Computed values

HSE06 predicts that the point defect H$_\text{i}$ in Cd$_2$HgMgSe$_4$ (No. 121) has a transition level above valence band (+1/0) of 1.59 eV and a transition level below conduction band (+1/0) of 0.01 eV.
HSE06 gives the point defect Nb$_\text{Mo}$ in Mo$_4$O$_{16}$Rb$_4$Th (No. 15) (8f (0.05, 0.25, 0.47)) (remark: further charges may be stable) a transition level above valence band (+1/-1) of 1.50 eV and a transition level below conduction band (+1/-1) of 3.65 eV.
HSE06 gives a substitutional thulium impurity at the nickel site in Ta₂Ni₃S₈ (No. 55) (site 4g at 0.15 0.27 0) (remark: further charges may be stable; 4f levels left out) a transition level above valence band (+1/0) of 0.96 eV and a transition level below conduction band (+1/0) of 0.13 eV.
HSE06 predicts that the point defect Hf$_\text{Al}$ in corundum (Al$_2$O$_3$) (remark: further charges may be stable) has a transition level above valence band (+1/0) of 6.80 eV, a transition level below conduction band (+1/0) of 1.29 eV, a transition level above valence band (0/-1) of 7.44 eV, a transition level below conduction band (0/-1) of 0.65 eV, a transition level above valence band (-1/-3) of 7.96 eV and a transition level below conduction band (-1/-3) of 0.14 eV.
r²SCAN+rVV10 with HSE06 band edges gives the point defect Se$_\text{As}$ in AlAs$_3$Sr$_3$ (No. 64) (on the 16g position, fractional coordinates 0.16, 0.2, 0.62) a transition level above valence band (+1/0) of 1.55 eV and a transition level below conduction band (+1/0) of 0.03 eV.
DD-RSH-CAM gives the point defect Ti$_\text{Al}$ in Al$_4$O$_8$Ti (No. 12) (Wyckoff position 4i (0.24, 0, 0.63)) (remark: further charges may be stable) a transition level above valence band (+1/0) of 4.56 eV and a transition level below conduction band (+1/0) of 1.62 eV.
HSE06 predicts that the point defect V$_\text{O}$ in Li$_4$O$_5$Se (No. 15) (8f (0.18, 0.33, 0.66)) (remark: further charges may be stable) has a transition level above valence band (+2/0) of 2.47 eV and a transition level below conduction band (+2/0) of 2.34 eV.
HSE06 predicts that Te vacancy in K2Te3 (Pnma) (site 4c at 0.24 0.25 0.79) has a transition level above valence band (0/-2) of 1.15 eV and a transition level below conduction band (0/-2) of 0.12 eV.
r²SCAN with HSE06 band edges predicts that the point defect Mn$_\text{Hf}$ in Hf$_3$N$_2$O$_3$ (No. 8) (crystallographic site 2a located at 0.05, 0, 0.68) has a transition level above valence band (+3/+2) of 0.11 eV, a transition level below conduction band (+3/+2) of 4.32 eV, a transition level above valence band (+2/+1) of 0.32 eV, a transition level below conduction band (+2/+1) of 4.11 eV, a transition level above valence band (+1/0) of 0.64 eV and a transition level below conduction band (+1/0) of 3.79 eV.
r²SCAN with HSE06 band edges gives N on S's site in Zn5Se4S (R3m) a transition level above valence band (0/-1) of 0.11 eV and a transition level below conduction band (0/-1) of 2.34 eV.
DD-RSH-CAM predicts that Te vacancy in AgInTeSe (Cc) has a transition level above valence band (+2/0) of 0.35 eV and a transition level below conduction band (+2/0) of 0.87 eV.
r²SCAN with HSE06 band edges predicts that the point defect H$_\text{i}$ in kesterite Cu$_2$GeS$_4$Zn (No. 82) has a transition level above valence band (+1/-1) of 1.20 eV and a transition level below conduction band (+1/-1) of 0.70 eV.